First-principles data

awaruite (Ni3Fe) by LDA => net magnetic moment 4.56 μB/formula unit
LiTl3Mo2O8 (#186) by r2SCAN => magnetic moment 0.00 μB per formula unit
Y19Ir4In17 (#83) by r2SCAN (remark: the magnetic order is undecided) => total magnetic moment per formula unit 1.26 μB
Nb6Mo3PtIn2 (#131) by r2SCAN => total spin moment 0.00 μB per formula unit
Dy2ScInO (#123) by WC (remark: another spin order may be lower) => net moment 9.03 μB/formula unit
Nb3TaCo4 (P4/mmm) by r2SCAN (remark: another spin order may be lower) => net magnetic moment per formula unit 7.31 μB
ScCr2Zn (#5) by r2SCAN => magnetic moment per formula unit 0.00 μB
BaHfS3 (Pnma) by r²SCAN+rVV10 => magnetic moment per formula unit 0.00 μB
Bi2RuFeO6 (R3) by PBEsol (remark: another spin order may be lower) => total magnetic moment 3.88 μB/formula unit
Sr2CuFeO3Se (#129) by HSE06 (remark: other calculations of this phase find no net moment) => net moment per formula unit 5.00 μB
Hf3IrPt2Sn3 (#119) by PBE => magnetic moment per formula unit 0.00 μB
CaCu9Ga4 (I4/mcm) by r2SCAN => total magnetic moment 0.00 μB/formula unit